Calculations on ScZn2In [P4/mmm] with r²SCAN yield an interband ε_2 at 0.5 eV of 32, an interband ε_2 at 0.75 eV of 27, an interband ε_2 at 1 eV of 25, an interband ε_2 at 1.25 eV of 22, an interband ε_2 at 1.5 eV of 17 and an interband ε_2 at 2 eV of 18.
With r²SCAN, we obtain for Y2RhIrSi2 [Pmc21] an interband ε_2 at 3 eV of 13 and an interband ε_2 at 5 eV of 7.6.
Calculations on MnCo [Pm-3m] with r²SCAN yield an interband ε_2 at 3 eV of 27 and an interband ε_2 at 5 eV of 5.9.
With r²SCAN, we obtain for Ta2RhAu [Pmmm] an interband ε_2 at 0.5 eV of 45, an interband ε_2 at 0.75 eV of 32, an interband ε_2 at 1 eV of 28, an interband ε_2 at 1.25 eV of 32, an interband ε_2 at 1.5 eV of 33 and an interband ε_2 at 2 eV of 24.
With r²SCAN, we obtain for La2Ni12Si7 [P-6] an interband ε_2 at 0.5 eV of 96, an interband ε_2 at 0.75 eV of 68, an interband ε_2 at 1 eV of 41, an interband ε_2 at 1.25 eV of 28, an interband ε_2 at 1.5 eV of 20 and an interband ε_2 at 2 eV of 16.
Calculations on La3HfN4 [Cmmm] with r²SCAN yield an interband ε_2 at 3 eV of 4.0 and an interband ε_2 at 5 eV of 5.4.
Calculations on Hf4SiC2As [P-6m2] with r²SCAN yield an interband ε_2 at 3 eV of 12 and an interband ε_2 at 5 eV of 8.6.
With r²SCAN, we obtain for La2Ni4AgGe3 [P-4m2] an interband ε_2 at 3 eV of 9.6 and an interband ε_2 at 5 eV of 7.3.
Calculations on PtSn2Bi2Se2 [C2/m] with r2SCAN+rVV10 yield an interband ε_2 at 3 eV of 18 and an interband ε_2 at 5 eV of 6.5.
Calculations on BaYMg2 [P4/mmm] with r²SCAN yield an interband ε_2 at 3 eV of 7.1 and an interband ε_2 at 5 eV of 3.8.
With r²SCAN, we obtain for CaRhAuSi2 [I-4m2] an interband ε_2 at 0.5 eV of 55, an interband ε_2 at 0.75 eV of 51, an interband ε_2 at 1 eV of 35, an interband ε_2 at 1.25 eV of 24, an interband ε_2 at 1.5 eV of 14 and an interband ε_2 at 2 eV of 9.0.
Calculations on YNi3Cu2 [P6/mmm] with r²SCAN yield an interband ε_2 at 0.5 eV of 61, an interband ε_2 at 0.75 eV of 75, an interband ε_2 at 1 eV of 49, an interband ε_2 at 1.25 eV of 37, an interband ε_2 at 1.5 eV of 31 and an interband ε_2 at 2 eV of 18.
Calculations on CaInBi [Cmcm] with r2SCAN+rVV10 yield an interband ε_2 at 0.5 eV of 3.7, an interband ε_2 at 0.75 eV of 3.7, an interband ε_2 at 1 eV of 4.5, an interband ε_2 at 1.25 eV of 6.9, an interband ε_2 at 1.5 eV of 6.6 and an interband ε_2 at 2 eV of 13.
Calculations on Zr2Cu2Ga [P4/mbm] with r²SCAN yield an interband ε_2 at 3 eV of 11 and an interband ε_2 at 5 eV of 9.8.
With r²SCAN, we obtain for Ti2WRu [P4/mmm] an interband ε_2 at 3 eV of 20 and an interband ε_2 at 5 eV of 15.
Calculations on LaPd2Si2 [I4/mmm] with r²SCAN yield an interband ε_2 at 0.5 eV of 44, an interband ε_2 at 0.75 eV of 38, an interband ε_2 at 1 eV of 25, an interband ε_2 at 1.25 eV of 16, an interband ε_2 at 1.5 eV of 12 and an interband ε_2 at 2 eV of 7.9.
With r²SCAN, we obtain for Mg3Cu2Ga9 [Immm] an interband ε_2 at 0.5 eV of 63, an interband ε_2 at 0.75 eV of 67, an interband ε_2 at 1 eV of 67, an interband ε_2 at 1.25 eV of 49, an interband ε_2 at 1.5 eV of 47 and an interband ε_2 at 2 eV of 35.
Calculations on LaYPt2Ga2 [P-3m1] with r²SCAN yield an interband ε_2 at 0.5 eV of 80, an interband ε_2 at 0.75 eV of 44, an interband ε_2 at 1 eV of 27, an interband ε_2 at 1.25 eV of 22, an interband ε_2 at 1.5 eV of 18 and an interband ε_2 at 2 eV of 9.6.
With r²SCAN, we obtain for Ca6PdAg5 [Cmmm] an interband ε_2 at 0.5 eV of 6.8, an interband ε_2 at 0.75 eV of 5.1, an interband ε_2 at 1 eV of 7.4, an interband ε_2 at 1.25 eV of 10, an interband ε_2 at 1.5 eV of 15 and an interband ε_2 at 2 eV of 6.4.
Calculations on BaMg2InGe [I4mm] with r²SCAN yield an interband ε_2 at 3 eV of 12 and an interband ε_2 at 5 eV of 5.4.
Calculations on Y2CoAl4Ge2 [I4/mmm] with r²SCAN yield an interband ε_2 at 3 eV of 17 and an interband ε_2 at 5 eV of 12.
Calculations on Ni3Zn2B [C2/m] with r²SCAN yield an interband ε_2 at 3 eV of 10 and an interband ε_2 at 5 eV of 8.4.
Calculations on Y2RuAl [P4/mmm] with r²SCAN yield an interband ε_2 at 0.5 eV of 16, an interband ε_2 at 0.75 eV of 19, an interband ε_2 at 1 eV of 16, an interband ε_2 at 1.25 eV of 13, an interband ε_2 at 1.5 eV of 18 and an interband ε_2 at 2 eV of 20.
Calculations on La5SnSb4 [I4/m] with r2SCAN+rVV10 yield an interband ε_2 at 0.5 eV of 14, an interband ε_2 at 0.75 eV of 16, an interband ε_2 at 1 eV of 13, an interband ε_2 at 1.25 eV of 11, an interband ε_2 at 1.5 eV of 9.1 and an interband ε_2 at 2 eV of 8.4.
With r²SCAN, we obtain for Na3AgGe [Cmcm] an interband ε_2 at 0.5 eV of 1.1, an interband ε_2 at 0.75 eV of 1.4, an interband ε_2 at 1 eV of 5.6, an interband ε_2 at 1.25 eV of 20, an interband ε_2 at 1.5 eV of 28 and an interband ε_2 at 2 eV of 20.
With r²SCAN, we obtain for NiRhP [P4/nmm] an interband ε_2 at 0.5 eV of 12, an interband ε_2 at 0.75 eV of 15, an interband ε_2 at 1 eV of 19, an interband ε_2 at 1.25 eV of 24, an interband ε_2 at 1.5 eV of 29 and an interband ε_2 at 2 eV of 21.
With r²SCAN, we obtain for Sc5Rh6In [Immm] an interband ε_2 at 3 eV of 7.6 and an interband ε_2 at 5 eV of 14.
Calculations on Zr6Os7Ga16 [Fm-3m] with r²SCAN yield an interband ε_2 at 0.5 eV of 106, an interband ε_2 at 0.75 eV of 81, an interband ε_2 at 1 eV of 41, an interband ε_2 at 1.25 eV of 31, an interband ε_2 at 1.5 eV of 28 and an interband ε_2 at 2 eV of 19.
With r2SCAN+rVV10, we obtain for Y8PTe4Se3 [R-3m] an interband ε_2 at 3 eV of 3.6 and an interband ε_2 at 5 eV of 8.9.
With r²SCAN, we obtain for CaLa2Pd2 [P4/mbm] an interband ε_2 at 3 eV of 8.5 and an interband ε_2 at 5 eV of 6.8.
With r²SCAN, we obtain for Hf3MoZn2 [Cmmm] an interband ε_2 at 3 eV of 21 and an interband ε_2 at 5 eV of 9.9.
With r²SCAN, we obtain for Hf2NbB2 [P4/mbm] an interband ε_2 at 3 eV of 12 and an interband ε_2 at 5 eV of 9.6.